crystal, space group, system, functional, remark, result
ScPdCuGe2, "I-4m2, no. 119", -, HSE06, -, ΔHf -0.62 eV per atom
Sr3Y(BO3)3, "R-3, no. 148", -, r2SCAN, -, ratio of bulk modulus to shear modulus 1.47; longitudinal sound velocity 5.18 km s⁻¹; shear sound velocity 3.09 km s⁻¹; average sound velocity 3.42 km s⁻¹; Debye temp. 433 K; minimum lattice contribution to the thermal conductivity 1.1 W/mK
Co3NiAlSi3, "P21, no. 4", -, r2SCAN+DMFT at 600 K with a fixed double counting, -, "DMFT magnetic-ion character of the band-edge states (lesser of the two edge values, 0 if there is no gap or a broad band defines it) 0.00 %"
Sr2Ag3Zn2, "C2/m, no. 12", -, r2SCAN, -, L* 82; color coordinate a* 1; b* 5; CIELAB chroma 5
Ti2Cr, "Cmcm, no. 63", external pressure of 8 GPa, PBEsol, without LO-TO splitting, highest phonon wavenumber at q = 0 (without LO–TO splitting) 284 1/cm
cubic Rb2PtCl6(110) on rhombohedral KNdTe2(10-14), -, -, r2SCAN+rVV10, -, W_sep 0.27 J m-2; shortest interatomic distance across the interface 2.93 angstrom; interfacial dipole energy 0.42 eV
Lu2WO6, P212121, "Lu vacancy, site 4a at 0.01 0.1 0.47", r2SCAN with HSE06 band edges, further charges may be stable, charge-state transition level (2+/+) referenced to the VBM 1.46 eV; charge-state transition level (2+/+) under the CBM 3.51 eV; charge-state transition level (+/2-) referenced to the VBM 1.76 eV; charge-state transition level (+/2-) under the CBM 3.20 eV; charge-state transition level (2-/3-) referenced to the VBM 2.03 eV; charge-state transition level (2-/3-) under the CBM 2.94 eV
InGaBi2, I-42d, "(110) surface, ending in Bi over InGa", r2SCAN+rVV10, -, E_surf 0.47 J m-2